[r²SCAN] orthorhombic CoDySi (Pnma): net magnetic moment excluding 4f moments = 0.00 μB per formula unit
[r2SCAN+rVV10] orthorhombic UNd₂Se₅ (Pnma): net magnetic moment excluding 4f moments = 0.00 μB per formula unit
[r2SCAN+rVV10] Cs3Dy3PaS8 (R-3m): net magnetic moment excluding 4f moments = 0.00 μB per formula unit
[r2SCAN+U+rVV10] triclinic C₁₂H₁₈Dy₂N₂NiO₂₀ (P1̄): net magnetic moment excluding 4f moments = 2 μB per formula unit, magnetization excluding 4f moments = 0.041 T
[r²SCAN] Ho3Co2Ge4 (C2/m): net magnetic moment excluding 4f moments = 0.00 μB per formula unit
[r²SCAN] orthorhombic Cu₄MnDyP₃ (Pnma): net magnetic moment excluding 4f moments = 0.00 μB per formula unit